First-principles data

At the DFT (r2SCAN) level, Ru2ZrIn in Fm-3m shows a mean Bader basin volume (Ru) of 19.3 Å³, a mean Bader basin volume (Zr) of 12.7 Å³ and a mean Bader basin volume (In) of 15.7 Å³. According to r2SCAN+rVV10, SrYCuTe3 in #11 has a mean Bader basin volume (Sr) of 20.3 Å³, a mean Bader basin volume (Y) of 16.1 Å³, a mean Bader basin volume (Cu) of 15.6 Å³ and a mean Bader basin volume (Te) of 43.6 Å³. At the DFT (r2SCAN) level, Ta4GaP in #124 shows a mean Bader basin volume (Ta) of 16.2 Å³, a mean Bader basin volume (Ga) of 16.3 Å³ and a mean Bader basin volume (P) of 15.6 Å³. At the DFT (r2SCAN) level, YCuGa4 in #63 shows a mean Bader basin volume (Y) of 15.9 Å³, a mean Bader basin volume (Cu) of 14.9 Å³ and a mean Bader basin volume (Ga) of 18.4 Å³. According to DFT (r2SCAN), La5Ir3 in #130 has a mean Bader basin volume (La) of 24.0 Å³ and a mean Bader basin volume (Ir) of 32.4 Å³. At the r2SCAN+rVV10 level, C13H19ClO4 in #4 shows a mean Bader basin volume (C) of 8.0 Å³, a mean Bader basin volume (H) of 6.6 Å³, a mean Bader basin volume (O) of 13.6 Å³ and a mean Bader basin volume (Cl) of 29.8 Å³. At the DFT (r2SCAN) level, HfTi2Si2 in #127 shows a mean Bader basin volume (Hf) of 17.2 Å³, a mean Bader basin volume (Ti) of 11.2 Å³ and a mean Bader basin volume (Si) of 20.3 Å³. At the r2SCAN+rVV10 level, InBr3 in C2/m shows a mean Bader basin volume (In) of 15.1 Å³ and a mean Bader basin volume (Br) of 36.1 Å³. At the DFT (r2SCAN) level, PtAu3 in #139 shows a mean Bader basin volume (Pt) of 17.2 Å³ and a mean Bader basin volume (Au) of 16.8 Å³. According to DFT (r2SCAN), Sc3Cu2Al7 in #166 has a mean Bader basin volume (Sc) of 12.7 Å³, a mean Bader basin volume (Cu) of 22.7 Å³ and a mean Bader basin volume (Al) of 16.8 Å³. At the DFT (r2SCAN) level, BiMgO3 in #62 shows a mean Bader basin volume (Bi) of 15.0 Å³, a mean Bader basin volume (Mg) of 4.6 Å³ and a mean Bader basin volume (O) of 13.3 Å³. According to r2SCAN+rVV10, RbPaBi2 in #166 has a mean Bader basin volume (Rb) of 31.2 Å³, a mean Bader basin volume (Pa) of 25.3 Å³ and a mean Bader basin volume (Bi) of 49.9 Å³. At the r2SCAN+rVV10 level, Rb2LiGeBr5 in #36 shows a mean Bader basin volume (Rb) of 27.9 Å³, a mean Bader basin volume (Li) of 3.9 Å³, a mean Bader basin volume (Ge) of 18.4 Å³ and a mean Bader basin volume (Br) of 40.9 Å³. According to DFT (r2SCAN), Ca2Cu4AgGa3 in #115 has a mean Bader basin volume (Ca) of 14.0 Å³, a mean Bader basin volume (Cu) of 17.7 Å³, a mean Bader basin volume (Ag) of 21.4 Å³ and a mean Bader basin volume (Ga) of 19.4 Å³. According to DFT (r2SCAN), Fe5Co2 in #166 has a mean Bader basin volume (Fe) of 11.3 Å³ and a mean Bader basin volume (Co) of 11.9 Å³. According to DFT (r2SCAN), Fr2NaRuF6 in Fm-3m has a mean Bader basin volume (Fr) of 34.0 Å³, a mean Bader basin volume (Na) of 8.9 Å³, a mean Bader basin volume (Ru) of 12.1 Å³ and a mean Bader basin volume (F) of 14.5 Å³. At the DFT (r2SCAN) level, LiRuPdSi in #216 shows a mean Bader basin volume (Li) of 2.7 Å³, a mean Bader basin volume (Ru) of 17.7 Å³, a mean Bader basin volume (Pd) of 17.1 Å³ and a mean Bader basin volume (Si) of 11.2 Å³. At the r2SCAN+rVV10 level, Na2CeCl6 in #148 shows a mean Bader basin volume (Na) of 9.2 Å³, a mean Bader basin volume (Ce) of 17.6 Å³ and a mean Bader basin volume (Cl) of 34.4 Å³. At the DFT (r2SCAN) level, Sc2NiB6 in Pbam shows a mean Bader basin volume (Sc) of 9.1 Å³, a mean Bader basin volume (Ni) of 10.2 Å³ and a mean Bader basin volume (B) of 9.0 Å³. According to DFT (r2SCAN), PtCu6Zn in #123 has a mean Bader basin volume (Pt) of 17.7 Å³, a mean Bader basin volume (Cu) of 11.4 Å³ and a mean Bader basin volume (Zn) of 11.7 Å³. According to DFT (r2SCAN), Sr2Pt4Ga3Sb in P-4m2 has a mean Bader basin volume (Sr) of 18.0 Å³, a mean Bader basin volume (Pt) of 25.9 Å³, a mean Bader basin volume (Ga) of 15.0 Å³ and a mean Bader basin volume (Sb) of 21.8 Å³. At the DFT (r2SCAN) level, Cu2AuAl2 in C2/m shows a mean Bader basin volume (Cu) of 14.5 Å³, a mean Bader basin volume (Au) of 24.9 Å³ and a mean Bader basin volume (Al) of 7.7 Å³. According to r2SCAN+rVV10, La4SbSe2S in #74 has a mean Bader basin volume (La) of 23.7 Å³, a mean Bader basin volume (Sb) of 40.9 Å³, a mean Bader basin volume (Se) of 33.6 Å³ and a mean Bader basin volume (S) of 30.1 Å³. At the DFT (r2SCAN) level, Mg3Pd2Sn in P4/mmm shows a mean Bader basin volume (Mg) of 6.2 Å³, a mean Bader basin volume (Pd) of 28.4 Å³ and a mean Bader basin volume (Sn) of 34.2 Å³. At the DFT (r2SCAN) level, Ti2Rh5Ir in #38 shows a mean Bader basin volume (Ti) of 8.8 Å³, a mean Bader basin volume (Rh) of 15.5 Å³ and a mean Bader basin volume (Ir) of 17.5 Å³. According to r2SCAN+rVV10, Y6InGe2Te3 in C2/m has a mean Bader basin volume (Y) of 17.0 Å³, a mean Bader basin volume (In) of 39.8 Å³, a mean Bader basin volume (Ge) of 36.2 Å³ and a mean Bader basin volume (Te) of 40.9 Å³. At the r2SCAN+U level, CrTiGeO6 in P42nm shows a mean Bader basin volume (Cr) of 6.8 Å³, a mean Bader basin volume (Ti) of 6.7 Å³, a mean Bader basin volume (Ge) of 6.0 Å³ and a mean Bader basin volume (O) of 11.4 Å³. According to DFT (r2SCAN), LaPt3Cu2 in #191 has a mean Bader basin volume (La) of 20.5 Å³, a mean Bader basin volume (Pt) of 20.0 Å³ and a mean Bader basin volume (Cu) of 11.8 Å³. According to DFT (r2SCAN), Ca12MgAg5 in #71 has a mean Bader basin volume (Ca) of 20.9 Å³, a mean Bader basin volume (Mg) of 78.6 Å³ and a mean Bader basin volume (Ag) of 49.8 Å³. At the r2SCAN+rVV10 level, diindium selenide in #12 shows a mean Bader basin volume (In) of 25.4 Å³ and a mean Bader basin volume (Se) of 29.6 Å³. At the DFT (r2SCAN) level, YbRuB4 in #55 shows a mean Bader basin volume (Yb) of 12.5 Å³, a mean Bader basin volume (Ru) of 13.7 Å³ and a mean Bader basin volume (B) of 8.3 Å³. According to DFT (r2SCAN), SrPd3Si2 in P6/mmm has a mean Bader basin volume (Sr) of 18.0 Å³, a mean Bader basin volume (Pd) of 20.0 Å³ and a mean Bader basin volume (Si) of 14.3 Å³.